{"formula": "SrPbIn2Al2Te8", "sg": "P422", "xc": "DFT (PBEsol)", "unit cell volume [Å³]": 463.0, "number of formula units Z": 1, "volume per atom [Å³]": 33.07}
{"formula": "LaRhGe", "sg": "P4/nmm", "xc": "r2SCAN meta-GGA", "unit cell volume (6 atoms) [Å³]": 132.2, "volume per atom [Å³]": 22.03}